First-principles data

r²SCAN predicts that Cu<sub>2</sub>Ge [P-62m] has an average volume per atom of 14 Å^3/atom.
SevenNet-l3i5 (machine-learned potential) predicts that Rb<sub>2</sub>NaInBr<sub>4</sub> [P2/m] has an average volume per atom of 38 Å^3/atom.
GGA-PBEsol predicts that Fe<sub>3</sub>B [I-42m] has an average volume per atom of 9 Å^3/atom.
PET-OMat-S (machine-learned potential) gives InHf<sub>5</sub>N<sub>4</sub> [C2/m] an average volume per atom of 14 Å^3/atom.